DFT results

Q: What does r2SCAN+rVV10 give for BaGdCl5 in C2/c, No. 15?
A: The formation energy is -2.85 eV per atom.

Task: estimate the BEEF-vdW result for Na2HgCl4 in Cmmm, No. 65.
Answer: formation energy -1.40 eV per atom